DFT results

scandium telluride (ScTe3) in P21/m, no. 11 by r²SCAN+rVV10 -> mean Bader charge (Sc) 1.62 e, mean Bader charge (Te) -0.54 e
NaSbCl2F4 in P42/m, no. 84 by r2SCAN -> mean Bader charge (Na) 0.92 e, mean Bader charge (Sb) 3.07 e, mean Bader charge (Cl) -0.53 e, mean Bader charge (F) -0.73 e
C20H31N8O11V3Zn2 in P1, no. 1 by r²SCAN+rVV10 -> mean Bader charge (Zn) 1.33 e, mean Bader charge (V) 2.25 e, mean Bader charge (C) 0.44 e, mean Bader charge (O) -1.07 e, mean Bader charge (N) -1.34 e, mean Bader charge (H) 0.14 e
Cu2CdGeSe3S in Cm, no. 8 by r2SCAN -> mean Bader charge (Cu) 0.45 e, mean Bader charge (Cd) 0.84 e, mean Bader charge (Ge) 1.06 e, mean Bader charge (Se) -0.66 e, mean Bader charge (S) -0.83 e
Fr4TlBr5 in I4 by r²SCAN+rVV10 -> mean Bader charge (Fr) 0.84 e, mean Bader charge (Tl) 0.67 e, mean Bader charge (Br) -0.81 e
Ru(NH3)2(NO)Cl3 in P21/c, no. 14 by r²SCAN+rVV10 -> mean Bader charge (Ru) 1.46 e, mean Bader charge (O) -0.36 e, mean Bader charge (N) -0.68 e, mean Bader charge (H) 0.45 e, mean Bader charge (Cl) -0.59 e
manganese gold fluoride (MnAu2F8) in P-1, no. 2 by r²SCAN+U+rVV10 -> mean Bader charge (Mn) 2.06 e, mean Bader charge (Au) 1.39 e, mean Bader charge (F) -0.61 e
intermetallic TiNi2Pt8 in C2/m, no. 12 by r2SCAN -> mean Bader charge (Ti) 1.70 e, mean Bader charge (Ni) 0.46 e, mean Bader charge (Pt) -0.33 e
HgZn2In2I6 in P-1 by r²SCAN+rVV10 -> mean Bader charge (Hg) -0.05 e, mean Bader charge (Zn) 0.79 e, mean Bader charge (In) 0.67 e, mean Bader charge (I) -0.48 e
zirconium nickel silicide (Zr3NiSi3) in C2/m, no. 12 by r2SCAN -> mean Bader charge (Zr) 1.41 e, mean Bader charge (Ni) -0.87 e, mean Bader charge (Si) -1.12 e
intermetallic Cu2Au2Zn in C2/m, no. 12 by r2SCAN -> mean Bader charge (Cu) 0.22 e, mean Bader charge (Au) -0.50 e, mean Bader charge (Zn) 0.56 e
intermetallic Y3Rh2Sn in P4/mmm, no. 123 by r2SCAN -> mean Bader charge (Y) 1.57 e, mean Bader charge (Rh) -1.74 e, mean Bader charge (Sn) -1.23 e
Y2IrAl3 in P63/mmc by r2SCAN -> mean Bader charge (Y) 1.50 e, mean Bader charge (Ir) -4.20 e, mean Bader charge (Al) 0.40 e
sodium rhodium iridium sulfide (Na4Rh3IrS8) in R-3m, no. 166 by r2SCAN -> mean Bader charge (Na) 0.86 e, mean Bader charge (Rh) 0.61 e, mean Bader charge (Ir) 0.60 e, mean Bader charge (S) -0.73 e
intermetallic Y2RuRhAl in Imm2, no. 44 by r2SCAN -> mean Bader charge (Y) 1.61 e, mean Bader charge (Ru) -2.32 e, mean Bader charge (Rh) -2.17 e, mean Bader charge (Al) 1.28 e
niobium cobalt arsenide (Nb2CoAs) in P21/m, no. 11 by r2SCAN -> mean Bader charge (Nb) 1.09 e, mean Bader charge (Co) -0.94 e, mean Bader charge (As) -1.25 e
Y3FeTe in P21/m by r²SCAN+rVV10 -> mean Bader charge (Y) 1.17 e, mean Bader charge (Fe) -1.73 e, mean Bader charge (Te) -1.72 e
cerium molybdenum nitride (CeMoN3) in Pnma, no. 62 by r2SCAN -> mean Bader charge (Ce) 2.08 e, mean Bader charge (Mo) 2.22 e, mean Bader charge (N) -1.44 e
intermetallic Ca8Rh2Ir in Cm, no. 8 by r2SCAN -> mean Bader charge (Ca) 1.13 e, mean Bader charge (Rh) -3.03 e, mean Bader charge (Ir) -2.98 e
sodium scandium aluminum selenide (Na3Sc2AlSe6) in C2/m, no. 12 by r2SCAN -> mean Bader charge (Na) 0.86 e, mean Bader charge (Sc) 1.82 e, mean Bader charge (Al) 2.22 e, mean Bader charge (Se) -1.41 e
tantalum iridium boride (Ta7Ir6B8) in P6/m, no. 175 by r2SCAN -> mean Bader charge (Ta) 1.59 e, mean Bader charge (Ir) -0.91 e, mean Bader charge (B) -0.71 e
yttrium indium sulfide (Y2InS) in R-3m, no. 166 by r²SCAN+rVV10 -> mean Bader charge (Y) 1.60 e, mean Bader charge (In) -1.51 e, mean Bader charge (S) -1.70 e
W3MoTe2Se6 in P-6m2 by r²SCAN+rVV10 -> mean Bader charge (W) 1.01 e, mean Bader charge (Mo) 1.08 e, mean Bader charge (Te) -0.32 e, mean Bader charge (Se) -0.58 e
cesium copper technetium bromide (CsCuTcBr6) in P312, no. 149 by r²SCAN+rVV10 -> mean Bader charge (Cs) 0.87 e, mean Bader charge (Cu) 0.67 e, mean Bader charge (Tc) 1.39 e, mean Bader charge (Br) -0.49 e